DFT results

Within DFT-r2SCAN, Sr2AmOsO6 (space group P21/c) is found to have a minimum Os–O interatomic distance of 1.97 Å, a minimum Am–O interatomic distance of 2.25 Å and a minimum Sr–O interatomic distance of 2.54 Å.

Within r2SCAN+U+rVV10, monoclinic KTlFeCl5 (space group C2/c) is found to have a minimum Fe–Cl interatomic distance of 2.19 Å, a minimum Tl–Cl interatomic distance of 2.83 Å and a minimum K–Cl interatomic distance of 3.05 Å.